Computed values

With r²SCAN+rVV10, we obtain for BaMo6Te8 in R-3 a calculated E_gap of 0.00 eV.
Calculations on Ca6O8Ti in Fm-3m with HSE06 yield a calculated E_gap of 5.20 eV.
With HSE06, we obtain for Rb2HgGeO4 in I-4 a calculated E_gap of 3.00 eV.
Calculations on In2S15 in R3 with HSE06 yield a calculated E_gap of 2.66 eV.
With HSE06, we obtain for GeInSbTe4 in Cm (at the lattice parameters of GeBiSbTe4) a calculated E_gap of 0.00 eV.
Calculations on Sc7AsS5 in Cmcm with HSE06 yield a calculated E_gap of 0.00 eV.
With LAK, we obtain for Ga2BAlN3P in Pm a calculated E_gap of 1.67 eV.
Calculations on orthorhombic molybdenum monoboride (biaxially strained by +0.5% in the (010) plane) with HSE06 yield a calculated E_gap of 0.00 eV. Experimentally, unstrained MoB (β, Cmcm) has a band gap of 0 eV (metallic, no gap).
Calculations on CaCuO2 in C2/m with r²SCAN+U yield a calculated E_gap of 2.00 eV. In the lab, CaCuO2 (P4/mmm) shows a band gap of 1.5 eV.
With HSE06, we obtain for Se3Zr2 in P21/m a calculated E_gap of 0.09 eV.
With r²SCAN+D3(BJ), we obtain for C7H10N2O2 in P-1 (external pressure of 4 GPa) a calculated E_gap of 4.55 eV.
Calculations on a (100)-oriented film of CrNa3O4 (slab thickness of about 10 Å, surface indexed in the ordered cell) with HSE06 (remark: doubtful) yield a calculated E_gap of 0.33 eV.
Calculations on a random solid solution of (YxLa1−x)2O3 (x = 0.896) in Ia-3 with HSE06 yield a calculated E_gap of 5.49 eV.
With M06-SX, we obtain for Mg3Cd2HgTe6 in Cm (+3% uniaxial strain along [100], other dimensions held) a calculated E_gap of 1.81 eV.
With HSE06, we obtain for a random alloy of SrGa3.6Al0.4O7 in C2/c a calculated E_gap of 4.47 eV.
With r²SCAN, we obtain for HfSe8SnTa2 in P2/m a calculated E_gap of 0.00 eV.
Calculations on BBeGaO4 in I-4 with HSE06 yield a calculated E_gap of 6.02 eV.
With DD-RSH-CAM with spin-orbit coupling, we obtain for AgAsSe2 in R-3m (r2SCAN-optimized structure) a calculated E_gap of 0.28 eV. When AgAsSe2 (rocksalt (B1), Fm-3m) is measured, the band gap is 0.9 eV.
With HSE06, we obtain for FeAsO4 (ferric arsenate) in Imma a calculated E_gap of 3.59 eV.
With r²SCAN+rVV10, we obtain for CuGaTe3Ti in P21/m a calculated E_gap of 0.00 eV.
Calculations on Cu2PS4 in I-42m with r²SCAN yield a calculated E_gap of 0.00 eV.
Calculations on Fe2SnZr in Fm-3m with r²SCAN yield a calculated E_gap of 0.42 eV.
Calculations on Bi2O8PtZn in P2/m with optPBE-vdW yield a calculated E_gap of 0.00 eV.
Calculations on O6P2V in C2/c with r²SCAN+U yield a calculated E_gap of 3.20 eV.